compound	space group	theory	result
Ge₂Ni₃Pd₂PtSi	Pm, No. 6	GGA-PBEsol	volume of the conventional unit cell (9 atoms) 118.8 Å³
ReSi	P213	r²SCAN	volume of the conventional unit cell (8 atoms) 108.3 Å³; volume per atom 13.54 Å³
ordered FeCo₂Si₀.₂₅Ge₀.₇₅	Pm-3m, No. 221	PET-OMat-S (machine-learned potential)	volume of the conventional unit cell (16 atoms) 185.8 Å³
GeO₄V	I4₁md, No. 109	r2SCAN+U	volume of the conventional unit cell (24 atoms) 229.4 Å³